DFT results

Q: What does GGA-PBE give for Mn₂Fe₂N in #123?
A: The current spin polarization (I_maj − I_min)/(I_maj + I_min) is 10 % and the squared plasma energy (ħω_p)² of the majority spin channel less that of the minority channel is 0.7 eV².